## IrNiCoV (Pmmm)
DFT-r2SCAN results
μ_0M_s: 0.21 T
spin polarisation at the Fermi level: -64 %